Calculated properties

formula  space group  method  CIELAB a* − b*
V4W3Al  Pmmm  r²SCAN  -4.3